Calculated properties

intermetallic Y3PdZn2 (space group P4/mmm, No. 123), +2.4% uniaxial strain along [001] | AM05 | density of states within about 0.2 eV of the Fermi energy 0.744 states/eV per atom
calcium iron iridium germanide (Ca2FeIr4Ge3) (space group P-4m2, No. 115) | GGA-PBEsol | density of states within about 0.2 eV of the Fermi energy 0.574 states/eV per atom | degree of spin polarisation around E_F -29.28 % | largest local spin magnetic moment μ_spin 2.619 μ_B